| Compound | Space group | Method | Computed band gap [eV] |
|---|---|---|---|
| Ca2Rh2Ag | C2/m, No. 12 | HSE06 | 0.00 |